DFT results

Sr$_5$Al$_9$ [R$\bar{3}$m, No. 166]; r2SCAN; bulk modulus 46 GPa
Zr$_4$Ag [I4/mmm, No. 139]; LDA; average DOS within approximately ±0.4 eV of the Fermi level 1.017 states/eV per atom
Sc4ZrAg3 [P4/mmm]; LDA; average DOS within approximately ±0.4 eV of the Fermi level 1.143 states/eV per atom
NbVN$_2$ [P6$_3$/mmc, No. 194]; r2SCAN; formation energy from the elements -1.28 eV atom⁻¹
PdNiGa [P4/nmm]; PBEsol; formation energy from the elements -0.47 eV atom⁻¹
C2/m In2Si2O7(010) on Fd-3m Si(111), fit 3; r2SCAN+rVV10; ideal work of separation 2.41 J/m^2; smallest cross-interface atomic separation 1.68 Å; interface dipole -1.15 eV
monoclinic lanthanum monosilicate, v$_\text{Si}$; HSE06; (2+/3+) charge transition level above the VBM 0.58 eV; (2+/3+) charge transition level below the CBM 5.65 eV; (+/2+) charge transition level above the VBM 1.49 eV; (+/2+) charge transition level below the CBM 4.74 eV; (0/+) charge transition level above the VBM 1.51 eV; (0/+) charge transition level below the CBM 4.72 eV
Li2YAcTe4 [P2/m]; r2SCAN+rVV10; effective mass of holes at 2° to the bc-plane normal 0.29 mₑ; m* of holes at 2° from the c-axis 1.4 mₑ; hole effective mass along [010] 1.7 mₑ
α-Na3PO4 [P-421c]; r2SCAN; root-mean-square displacement of Na along one axis at 298 K 0.124 Å; root-mean-square displacement of P along one axis at 298 K 0.081 Å; root-mean-square displacement of O along one axis at 298 K 0.113 Å
InV(BF4)F2 [P1]; r2SCAN+U+rVV10; m$_e$* at 10° from the (010) plane normal 0.65 mₑ; effective mass of conduction electrons along a direction inclined 21° to the reciprocal lattice vector a* 1.1 mₑ; effective mass of electrons at an angle of 16° to the crystallographic c axis 1.9 mₑ
Mg$_3$MnSe$_4$ [P2/c, No. 13]; r2SCAN; energy offset ΔE to the next same-spin valence band 0.19 eV
WMn$_2$Ge [P4/mmm, No. 123], ε$_{biax}$ = +2.25% in the (001) plane; PBEsol; volume 12.8 A^3/atom
Y$_3$ZnGa$_2$ [P$\bar{3}$m1, No. 164]; r2SCAN; ⟨q$_{Bader}$⟩(Y) 1.46 e; ⟨q$_{Bader}$⟩(Zn) -1.19 e; ⟨q$_{Bader}$⟩(Ga) -1.59 e
NaCaFeF$_6$ [P321, No. 150]; r2SCAN+U; depth of the opposite-spin VBM below the overall VBM 0.89 eV; E$_{CBM}$(opposite spin) − E$_{CBM}$ 2.99 eV
CsCl-type TiTc(100)/zircon-type HfSiO$_4$(110); r2SCAN+rVV10; smallest cross-interface atomic separation 2.09 Å; interface dipole -0.02 eV
h-tungstic oxide [P6$_3$/mcm, No. 193], hole carriers; r2SCAN + spin-orbit coupling; Seebeck coefficient S at T = 600 K and doping concentration 1e+18 cm⁻³ 782 μV K⁻¹; Seebeck coefficient S at T = 600 K and doping concentration 1e+19 cm⁻³ 584 μV K⁻¹; Seebeck coefficient S at T = 600 K and doping concentration 1e+20 cm⁻³ 385 μV K⁻¹; Seebeck coefficient S at T = 600 K and doping concentration 1e+21 cm⁻³ 187 μV K⁻¹